First-principles data

At the r2SCAN level, CGa₂NSc₄ in P3̄m1 shows a cell volume of 131.5 Å³, a number of formula units Z of 1 and a volume per atom of 16.43 Å³.

According to r2SCAN, ClCs₃O in Pnma has a volume of the unit cell (Z = 4) of 695.0 Å³.

At the PBEsol level, B₂FeNi in I4̄m2 shows a cell volume of 124.6 Å³, a number of atoms in the cell of 16 and a volume per atom of 7.790 Å³.

According to PET-OMAD-S (machine-learned potential), AgCu₃InMg in R3m has a conventional cell volume (hexagonal axes, 18 atoms) of 274.5 Å³.

According to MACE-MPA-0 (machine-learned potential), α-TeO2 in P41212 has a cell volume (12 atoms) of 193.3 Å³.

According to r²SCAN+rVV10, Ra2CdAs2 in Pnma has a volume of the conventional unit cell (Z = 4) of 701.6 Å³ and a volume per atom of 35.08 Å³.

According to PET-MAD-S 1.6 (machine-learned potential), MoN₄TaW₂ in P3m1 has a unit cell volume (8 atoms) of 81.88 Å³ and a volume per atom of 10.24 Å³.

At the r²SCAN+U level, CaMo₂O₄ in Cm shows a cell volume (84 atoms) of 1069 Å³ and a volume per atom of 12.73 Å³.

At the PBE level, CoSi (cobalt monosilicide) in Pmmn shows a unit cell volume of 45.00 Å³ and a number of formula units Z of 2.

According to LDA, Al₂CoCu₂Nb in Pmma has a unit cell volume (12 atoms) of 150.7 Å³.

According to MACE-MPA-0 (machine-learned potential), C₃Si₂ in Cm has a volume of the conventional unit cell of 196.7 Å³ and a number of atoms in the cell of 20.

According to r²SCAN+U, NbNi₂O₆Sc in P1̄ has a unit cell volume (80 atoms) of 863.2 Å³.

At the r²SCAN+rVV10 level, Dy₂O₂Te (dysprosium oxytelluride) in I4/mmm shows a conventional cell volume of 187.4 Å³ and a number of atoms in the cell of 10.

At the GFN1-xTB (tight binding) level, ordered Ge₀.₂₅Si₀.₇₅ in P4̄m2 shows a cell volume (4 atoms) of 90.21 Å³ and a volume per atom of 22.55 Å³.

According to r2SCAN, FPb₂₆RbSe₂₆ in Fm3̄m has a unit cell volume of 6355 Å³ and a number of atoms in the cell of 216.

At the r2SCAN level, Mg2NbN3 in P-3m1 shows a unit cell volume of 64.98 Å³ and a number of atoms in the cell of 6.

At the r2SCAN level, CaSi₂Y in Cmcm shows a unit cell volume of 369.0 Å³ and a number of atoms in the cell of 16.

According to r2SCAN, Al₂N₄ScY in Cm has a conventional cell volume (Z = 2) of 175.9 Å³.

According to r2SCAN, Sc3Sn7 in Cmmm has a volume of the unit cell (Z = 2) of 474.8 Å³.

At the r²SCAN+rVV10 level, F₄I₂O₆Pb₃ in C2/m shows a volume of the conventional unit cell (30 atoms) of 523.8 Å³.

At the r2SCAN level, FeCoAlSi in F-43m shows a unit-cell volume (16 atoms) of 171.0 Å³.

At the PBEsol level, GeO₈Zn₆ in Fm3̄m shows a unit-cell volume of 616.3 Å³, a number of formula units Z of 4 and a volume per atom of 10.27 Å³.

At the PET-MAD-S 1.6+D3(BJ) (machine-learned potential) level, C4H6N2Se3 in P21/c shows a unit cell volume (Z = 8) of 1592 Å³.

According to LDA, Cs2AgCoCl6 in P-3m1 has a volume of the unit cell (10 atoms) of 250.4 Å³.